Computed values

compound  symmetry  theory  remark  result
TiTe₂ (titanium ditelluride)  R-3m  PBEsol + spin-orbit coupling  -  resistivity rise at 300 K 0.35 % per K; resistivity at 77 K 11 μΩ cm; resistivity of 8nm wire along best of three axes at 300 K 55 μΩ cm; current weighted mean free path at 300 K 3.8 nm; Drude lifetime at 300 K 7.1 fs; electronic thermal conductivity by Wiedemann Franz at 300 K 12 W/(m K)
ordered HgTe₀.₂Se₀.₈  P3m1  r2SCAN+rVV10  -  mean Bader basin volume (Hg) 27.8 Å³; mean Bader basin volume (Te) 37.2 Å³; mean Bader basin volume (Se) 31.2 Å³
F₂Li₂O₂V  Cm  r2SCAN+U  -  energy above hull 31 meV/atom; density 3.25 g/cm³
LaCu2O4  C2/c  Boltzmann equation in the hybrid HSE06  -  share of the lattice thermal conductivity that is tunnelling between modes at 300 K by the Boltzmann equation in HSE06 2.52 %; mean width of the phonons, as a share of their frequency, in HSE06 at 300 K 1.3 %
InKP₂S₇  C2  r2SCAN shifted to the HSE06 gap  -  onset of direct absorption at 1 per μm 3.36 eV; calculated onset above band gap 0.16 eV; onset of direct absorption at 10 per μm 3.68 eV; direct absorption at 589 nm 0.00 per μm; efficiency of an ideal solar cell 0.5 μm thick by direct absorption 2.1 %
barium strontium oxide Ba₃Sr₄O₇  R-3m  r2SCAN  -  hole self-trapping energy 0.46 eV; depth of the self-trapped hole's level 1.35 eV; depth of the level of a hole self-trapped on O 1.35 eV
alpha-lead(II) oxide  -  r2SCAN + spin-orbit coupling  -  undoped conductivity over relaxation time (900 K) 0.0012 ×10¹⁸ per Ω m s
ZrCuGe  Pnma  r2SCAN  -  plasma energy (a) 3.8 eV; plasma energy (b) 2.7 eV; plasma energy (c) 2.9 eV
Sr₂CuAu₂ intermetallic  C2/m  r2SCAN  -  interband ε2 (3 eV) 6.5; interband ε2 (5 eV) 3.5
SrRuGa₂ intermetallic  R-3m  r2SCAN  -  permittivity at 633 nm (ε1) -10; permittivity at 633 nm (ε2) 13
lanthanum zinc nitride La₂Zn₂N₃  C2/m  r2SCAN  metallic, and in good metals electrons carry most of the heat  bulk over shear modulus 1.64; longitudinal sound speed 5.76 km/s; transverse sound speed 3.34 km/s; mean sound speed 3.71 km/s; Debye temperature 445 K; minimum lattice thermal conductivity 1.1 W/(m K)
potassium erbium copper selenide KEr₂Cu₃Se₅  Cmcm  r2SCAN  -  bulk over shear modulus 1.65; longitudinal sound speed 3.79 km/s; transverse sound speed 2.19 km/s; mean sound speed 2.43 km/s; Debye temperature 257 K; minimum lattice thermal conductivity 0.57 W/(m K)
GdNiBi  F-43m  r2SCAN and HSE06  -  strongest infrared line 155 cm-1; strongest infrared line's intensity 281 km/mol; total infrared intensity 285 km/mol; highest polar longitudinal frequency 167 cm-1
BiFeO₆SrTi  P2₁  r2SCAN+U  with spin-orbit coupling  energy above competing phases 41 meV/atom
VPdPt intermetallic  Cmcm  r2SCAN  -  states at Fermi level with spin-orbit coupling 0.52 per eV per atom
CaZn₅Ga₇ intermetallic  Imm2  r2SCAN  -  formation energy -0.07 eV per atom